{"compound": "C4H6O3", "space_group": "P21/c", "method": "r²SCAN+rVV10", "formation energy [eV per atom]": -0.51}
{"compound": "TaNb5C3S6", "space_group": "Cm", "method": "BEEF-vdW", "formation energy [eV per atom]": -0.96}